Computed values

We ran r²SCAN on Lu3TlC (Pm-3m) and found that its shear elastic modulus is 82 GPa and its Young's modulus is 191 GPa.
When rock salt NbC is calculated with r²SCAN, the density is 7.74 g/cm³, the E_hull (compound itself excluded from the hull) is 5 meV atom⁻¹, the cohesive energy per atom is 7.66 eV per atom and the density of states at the Fermi level is 0.35 per eV per atom. In the lab, it shows a density of 7.85 g/cm³ (face-centred cubic) and a cohesive energy of 8.25 eV per atom (NaCl type).
When GaAl2P2As (I-4m2) is calculated with GGA-PBEsol (remark: doubtful), the electron effective mass m* is 0.33 m_e.
We ran r²SCAN on LuNiIn2 (Cmcm) and found that its compression modulus is 95 GPa.
When YTiO3Cl (C2/m) is calculated with r²SCAN, the calculated bandgap is 3.72 eV.
When AuBrCl2 (C2/c) is calculated with rev-vdW-DF2, the density is 5.22 g/cm³ and the E_hull (compound itself excluded from the hull) is 14 meV atom⁻¹.
We ran r²SCAN on ScAu (Pm-3m) and found that its average DOS within approximately ±0.2 eV of the Fermi level is 0.614 states/eV per atom and its average band velocity magnitude at EF is 6.151 10⁵ m/s.
When Sr2UN3Br (P4/nmm) is calculated with HSE, the calculated bandgap is 2.30 eV.
When IrPt2NiSi4 (Pm) (under biaxial strain of +1% in the (010) plane) is calculated with GGA-PBEsol, the distance from platinum to the furthest atom in its first coordination sphere is 2.912 Å and the lattice strain perpendicular to the (010) planes is -1.294 %.
When PdPtB (Fdd2) is calculated with r²SCAN, the volume is 12.7 Å³ per atom.
When Mg4CoO5 (I4/m) is calculated with r²SCAN, the largest local moment is 2.52 μ_B and the volume magnetization μ0M is 0.00 T.
When BiScInN3 (I4mm) is calculated with GGA-PBEsol, the calculated bandgap is 0.00 eV.
We ran PBE+D3(BJ) on a 2D sheet of SbP2 (P21/m) (2-layer-thick film) and found that its energy of cleavage is 0.90 J m⁻².
We ran HSE on BaCa2F6 (C2/c) and found that its calculated min. direct gap is 8.94 eV.
When ScGa2AlO6 (P-6m2) is calculated with MACE-MPA-0 (machine-learned potential), the VRH shear modulus G is 56.72 GPa, the modulus of elasticity (Hill average) is 153.2 GPa, the elastic modulus C11 is 257.9 GPa, the elastic modulus C12 is 202.3 GPa, the elastic modulus C13 is 83.22 GPa and the elastic modulus C33 is 291.2 GPa.
When Mo3TiN4 (Pm-3m) is calculated with GGA-PBEsol, the minimum optical phonon frequency ω_min at the Γ point (imaginary modes negative) is -326.1 cm⁻¹.
We ran HSE on Sr2O(CN2) (R-3m) and found that its calculated min. direct gap is 5.06 eV.
We ran HSE on a 2D sheet of WS2 and found that its calculated bandgap is 2.30 eV.
We ran r²SCAN on CaYCdTl (F-43m) and found that its net magnetization is 0.00 μB per atom.
We ran r²SCAN on Y5Pd2Tl (Cmcm) and found that its ΔHf is -0.55 eV per atom.
We ran LDA on a magnesium dopant on an indium site in CuPt-ordered In0.5Al0.5P (R3m) (on 1 of 7 sublattice sites) (remark: doubtful: it includes the strain energy of another functional's geometry) and found that its energy of substitution is 0.32 eV.
When LiY3SiSe6S (P63) is calculated with r²SCAN, the e33,max is 1.89 C/m², the d33,max is 117.4 pC/N, the maximum longitudinal piezoelectric voltage coefficient is 275.9 mV m/N, the maximum shear-mode piezoelectric charge coefficient is 129.6 pC/N, the piezoelectric d coefficient for hydrostatic loading is 19.2 pC/N and the largest squared coupling factor of the longitudinal thickness mode is 27.3 %.
We ran DD-r2SCANH with spin-orbit coupling on SrCdGe2O6 (R3) and found that its calculated bandgap is 4.97 eV.
We ran r2SCAN+rVV10 on RbZn3Sb3 (Pm-3n) and found that its net magnetization is 0.00 μB per atom.